1. ordered InTe₀.₁₂₅S₀.₂₅Se₀.₆₂₅ (space group P3m1), neutral missing Se atom (site 5 of 5), relative to the pure elements, supercell of 48 atoms: r²SCAN+rVV10+SOC (remark: doubtful: it includes the strain energy of another functional's geometry) defect formation energy 2.63 eV
2. Mg₄Pt₂PdAg (space group R3̄m), neutral antisite Pd on the Mg sublattice (14-fold site), relative to the pure elements, supercell of 32 atoms: BEEF-vdW (remark: doubtful: it includes the strain energy of another functional's geometry) defect formation energy 0.85 eV
3. BaHf4N6 (space group P21/m), neutral N vacancy, N-rich: DFT-r2SCAN defect formation energy 4.11 eV
4. InMo₃Se₃ (space group P6₃/m), neutral missing Se atom, under selenium-rich conditions: DFT-r2SCAN defect formation energy 3.20 eV
5. Cs2HgClBr3 (space group Immm), neutral Hg interstitial, 35-atom cell, from the pure elements: r²SCAN+SOC (remark: doubtful: it includes the strain energy of another functional's geometry) defect formation energy 0.63 eV
6. ordered In₀.₇₅Al₀.₂₅Sb (space group P3m1), neutral missing Sb atom (site 4 of 4), relative to the pure elements, supercell of 32 atoms: DFT-HSE06 (remark: doubtful: it includes the strain energy of another functional's geometry) defect formation energy 2.84 eV
7. MgInCrS₄ (space group Imma), neutral missing In atom, under indium-rich conditions: DFT-r2SCAN defect formation energy 5.29 eV
8. La3ZrSb5 (space group P63/mcm), neutral Sb vacancy (7-fold site), 36-atom cell, from the pure elements: DFT-PBEsol defect formation energy 2.23 eV
9. NaMoO2 (space group P-1), neutral Na vacancy (site 1 of 2), 32-atom cell, from the pure elements: DFT-HSE06 (remark: doubtful: it includes the strain energy of another functional's geometry) defect formation energy 1.04 eV
10. MnCl₄ (space group C2/c), neutral missing Mn atom, 30-atom simulation cell, Mn-rich chemical potentials: DFT-r2SCAN (remark: doubtful: it includes the strain energy of another functional's geometry) defect formation energy 6.80 eV
11. ordered Hf₀.₇₅Zr₀.₂₅Se₀.₇₅Te₁.₂₅ (space group P3m1), neutral missing Se atom (site 1 of 3), relative to the pure elements, supercell of 48 atoms: HSE06+D3(BJ) (remark: doubtful: it includes the strain energy of another functional's geometry) defect formation energy 4.84 eV
12. K2AgCuF6 (space group I4/mmm), neutral K vacancy, 30-atom cell, from the pure elements: DFT-PBEsol defect formation energy 4.58 eV